First-principles data

At the DFT-LDA level, Mg2RhIn in Cmcm shows a density of states within about 0.2 eV of the Fermi level of 0.438 states/eV per atom.

At the r²SCAN+SOC level, TaRhCu4 in F-43m shows a density of states within about 0.2 eV of the Fermi level of 0.270 states/eV per atom.

At the r²SCAN+rVV10 level, TaPt in Amm2 (on the lattice of MoPt) shows a density of states within about 0.2 eV of the Fermi level of 0.877 states/eV per atom.

According to r2SCAN meta-GGA, NaO3 in P21 has a density of states within about 0.2 eV of the Fermi level of 1.143 states/eV per atom.

At the MS2 level, Sc2ZrAlN in P4/mmm shows a density of states within about 0.2 eV of the Fermi level of 0.504 states/eV per atom.

According to r2SCAN meta-GGA, Mn5ZnGa4 in P4/mmm (+2.4% biaxial strain in the (001) plane) has a density of states within about 0.2 eV of the Fermi level of 0.539 states/eV per atom, a spin polarisation near the Fermi level of -31.40 % and a largest spin moment on one atom of 3.098 μB.

According to optB88-vdW, Ti3Mo5 in Imm2 has a density of states within about 0.2 eV of the Fermi level of 1.125 states/eV per atom.

At the rev-vdW-DF2 level, SrHg2Sn2 in I4/mmm shows a density of states within about 0.2 eV of the Fermi level of 0.322 states/eV per atom.

At the DFT (PBEsol) level, Ta2ZrGe6 in C222 shows a density of states within about 0.2 eV of the Fermi level of 0.257 states/eV per atom, a shear modulus (Hill average) of 113.2 GPa, a Young's modulus (Hill average) of 272.1 GPa, a Poisson's ratio (Hill average) of 0.202, a longitudinal speed of sound in a polycrystal of 5.492 km/s and a transverse speed of sound in a polycrystal of 3.356 km/s.

At the DFT-LDA level, ordered Ta2W0.5Mo0.5 in P4/mmm shows a density of states within about 0.2 eV of the Fermi level of 0.908 states/eV per atom.

According to vdW-DF3-opt2, ZrS in P4/nmm has a density of states within about 0.2 eV of the Fermi level of 0.684 states/eV per atom and a mean Fermi velocity of 4.799 10⁵ m/s.

According to DFT (PBEsol), Zr2AgIn in Cmmm (on the lattice of Zr2ZnIn) has a density of states within about 0.2 eV of the Fermi level of 0.966 states/eV per atom, a mean Fermi velocity of 3.976 10⁵ m/s, a Drude plasma energy (mean over directions) of 5.147 eV and a resistivity times mean free path, ρλ (mean over directions) of 8.923 10⁻¹⁶ Ω m².

According to HSE06 hybrid DFT, TiVPd2Si4 in P4/mmm has a density of states within about 0.2 eV of the Fermi level of 0.469 states/eV per atom.

At the HSE06 hybrid DFT level, Sc4As3Te in Cmmm shows a density of states within about 0.2 eV of the Fermi level of 0.231 states/eV per atom, a shear modulus (Hill average) of 58.55 GPa, a Young's modulus (Hill average) of 143.7 GPa, a Poisson's ratio (Hill average) of 0.227, a longitudinal speed of sound in a polycrystal of 5.680 km/s and a transverse speed of sound in a polycrystal of 3.376 km/s.

At the DFT-LDA level, MgNi5 in Cmmm shows a density of states within about 0.2 eV of the Fermi level of 1.399 states/eV per atom, a spin polarisation near the Fermi level of -61.45 % and a largest spin moment on one atom of 0.414 μB.

According to r2SCAN meta-GGA, TiPd8 in I4/mmm has a density of states within about 0.2 eV of the Fermi level of 0.929 states/eV per atom.

At the DFT-LDA level, Ba2FeIr4Ge3 in P-4m2 shows a density of states within about 0.2 eV of the Fermi level of 0.617 states/eV per atom, a spin polarisation near the Fermi level of -35.88 % and a largest spin moment on one atom of 3.014 μB.

At the r²SCAN+SOC level, Au2SiTe4 in I-42m shows a density of states within about 0.2 eV of the Fermi level of 0.581 states/eV per atom.

According to WC, Pd3S in Cmcm (+2% biaxial strain in the (010) plane, other dimensions held) has a density of states within about 0.2 eV of the Fermi level of 0.423 states/eV per atom.

At the DFT (PBEsol) level, the (10-11) surface of Y2Ga3Al3 in R-3m (10.4 Å film) shows a density of states within about 0.2 eV of the Fermi level of 0.439 states/eV per atom.

At the vdW-DF3-opt1 level, Sr2IrPt in R3m shows a density of states within about 0.2 eV of the Fermi level of 0.820 states/eV per atom and a mean Fermi velocity of 2.904 10⁵ m/s.

At the r2SCAN meta-GGA level, Ta2W3Mo2 in R-3m shows a density of states within about 0.2 eV of the Fermi level of 0.388 states/eV per atom, a shear modulus (Hill average) of 119.9 GPa, a Young's modulus (Hill average) of 313.9 GPa, an elastic constant C11 of 432.1 GPa, an elastic constant C12 of 188.3 GPa and an elastic constant C13 of 211.4 GPa.

According to optB88-vdW, In3NAs2 in P3m1 (-1% biaxial strain in the (10-10) plane) has a density of states within about 0.2 eV of the Fermi level of 0.124 states/eV per atom.

At the OFR2 level, Pt4Cu3Al in I4/mmm shows a density of states within about 0.2 eV of the Fermi level of 0.395 states/eV per atom.